DFT results

When Nd1 Te4 Tl1 (P4/nbm) is calculated with r2SCAN+rVV10, the unit cell volume is 407.6 Å³ and the number of formula units Z is 2.